Ba3Ti4O9 in C2 was studied in a test of r2SCAN+U's magnetic order (no splitting calculated) (remark: not an altermagnet), where its mean altermagnetic splitting in HSE06 equals 0.000 eV.

Within r2SCAN with HSE06 band edges, a WB/Si(001) Schottky junction (remark: this method failed its lab check) is found to have an electron barrier of 0.49 eV and a hole barrier of 0.63 eV.

Within r²SCAN, Tl3VO4 in Imm2 is found to have a lowest optical phonon at the zone centre (negative if imaginary) of 24.06 cm⁻¹, a mean electronic relative permittivity of 5.202 and a long-wavelength refractive index (mean over directions) of 2.281.

Conduction-band electrons in BiRhTeO6 in P-31c was studied in HSE06+SOC, where its Seebeck coefficient at 300 K (doping 1e+18 per cm³) equals -572 μV/K, its Seebeck coefficient at 300 K (doping 1e+19 per cm³) equals -375 μV/K, its Seebeck coefficient at 300 K (doping 1e+20 per cm³) equals -190 μV/K and its Seebeck coefficient at 300 K (doping 1e+21 per cm³) equals -62 μV/K.

Within HSE06, LaCu2In3 in P6/mmm is found to have a lowest optical phonon at the zone centre (negative if imaginary) of 35.53 cm⁻¹.

Within r²SCAN, NaMgIn(SO4)3 in R3c is found to have an energy above hull of 0.0 meV/atom, a cohesive energy of 4.53 eV/atom and a density of 3.08 g/cm³.

Within r²SCAN, RhZn5 in Cmmm is found to have a permittivity at 633 nm (ε1) of -3.4 and a permittivity at 633 nm (ε2) of 14.

Within r²SCAN, Ba2Au2Zn15 in R-3m is found to have a nearest neighbours (Zn–Zn) of 2.62 Å, a nearest neighbours (Au–Zn) of 2.80 Å and a nearest neighbours (Ba–Au) of 3.19 Å.

Within r²SCAN, Sc3Rh5B2 in P4/mbm is found to have a resistivity at 300 K (a) of 29 μΩ cm and a resistivity at 300 K (c) of 8.9 μΩ cm.

Within r2SCAN+rVV10, Rb8CrZr6Br20 in Fm-3m is found to have a nearest neighbours (Cr–Zr) of 2.45 Å, a nearest neighbours (Zr–Br) of 2.77 Å and a nearest neighbours (Rb–Br) of 3.17 Å.

A neutral Hf interstitial in HfZr2Pd in P4/mmm (32-atom cell) was studied in r2SCAN+SOC, where its density of states within about 0.4 eV of the Fermi level equals 0.929 states/eV per atom.

Within r²SCAN, Bi8CuSi7O28 in P1 (remark: with spin-orbit coupling) is found to have an energy above competing phases of 86 meV/atom.